DFT results

## trigonal Sc2TeSe (space group P3m1)
DFT (LDA) results
unit-cell volume: 279.5 Å³
number of formula units Z: 3

## monoclinic YScO2(O2) (space group Cm)
DFT-r2SCAN results
unit cell volume: 140.8 Å³
number of atoms in the cell: 12
volume per atom: 11.73 Å³

## rhombohedral RaSiCl6 (space group R-3)
MS1 results
conventional cell volume (hexagonal axes): 626.5 Å³
number of atoms in the cell: 24

## monoclinic Fe5Ga (space group C2/m)
DFT-HSE06 results
unit cell volume (Z = 2): 151.9 Å³

## rhombohedral ThNF (space group R-3m)
DFT-r2SCAN results
conventional cell volume (hexagonal axes): 282.8 Å³
number of formula units Z: 6
volume per atom: 15.71 Å³

## hexagonal NaGaSeTe (space group P6_3mc)
PBE+D3(BJ) results
volume of the unit cell (8 atoms): 218.1 Å³
volume per atom: 27.26 Å³

## orthorhombic OsBe2 (space group Pnma)
DFT-r2SCAN results
cell volume: 115.2 Å³
number of formula units Z: 4

## tetragonal In2GaAlN4 (space group P-4m2)
SCAN results
volume of the unit cell: 104.1 Å³
number of atoms in the cell: 8
volume per atom: 13.01 Å³

## monoclinic WO3 (space group P2_1/c)
DFT-r2SCAN results
unit cell volume: 216.0 Å³
number of atoms in the cell: 16

## cubic Ba2IrO6 (space group Fm-3m)
DFT-HSE06 results
volume of the conventional unit cell (Z = 4): 548.0 Å³

## rhombohedral NaBH4 (space group R3m)
DFT-r2SCAN results
volume of the unit cell (hexagonal axes, Z = 9): 540.0 Å³
volume per atom: 10.00 Å³

## CoNi5Cu5ZnH6 (space group Pmmm)
DFT-r2SCAN results
unit cell volume (Z = 1): 146.5 Å³